BLYP gives hexagonal ScZrNi4Al2 [P-6m2] a volume of the conventional unit cell (Z = 1) of 122.2 Å³.
EAM (force field) gives monoclinic Co4Ag [C2] a volume of the conventional unit cell of 249.0 Å³ and a number of atoms in the cell of 20.
rev-vdW-DF2 predicts that PtSnBr6 [R3] has a volume of the conventional unit cell (hexagonal axes, Z = 3) of 736.3 Å³.
PBE+D3(BJ) gives hexagonal TaSTe [P-6m2] a volume of the conventional unit cell (6 atoms) of 128.7 Å³.
HSE06 hybrid DFT predicts that tetragonal K2TlPO4 [I-42m] has a volume of the conventional unit cell (16 atoms) of 290.6 Å³.
r²SCAN+D3(BJ) predicts that orthorhombic ZrSc2Pt3Hg3 [Amm2] has a volume of the conventional unit cell of 340.3 Å³ and a number of formula units Z of 2.
PET-MAD-S 1.6 (machine-learned potential) predicts that orthorhombic MgCd3S4 [Amm2] has a volume of the conventional unit cell of 394.6 Å³ and a number of formula units Z of 2.
DFT (PBEsol) gives hexagonal Ni2SnBi [P-6m2] a volume of the conventional unit cell of 70.86 Å³ and a number of atoms in the cell of 4.